Computed values

HgCd2Mg2Te5 (space group #44), (100) face, 4.6 Å thick film by WC → surface electron affinity 3.28 eV
spinel Rh2MgO4, (100) face, outermost layer half a layer of Mg, subsurface 2 O, from the bulk band edges by r²SCAN → surface electron affinity 2.95 eV